First-principles data

LiF (P63/mmc) by r²SCAN+rVV10 => magnetic moment 0.00 μB per formula unit
MgFeRhPt (F$\bar{4}$3m) by r2SCAN => magnetic moment 4.38 μB per formula unit